Computed values

According to TPSS, MoNb<sub>2</sub>V (#225) has a unit-cell volume of 257.9 Å³, a number of formula units Z of 4 and a volume per atom of 16.12 Å³.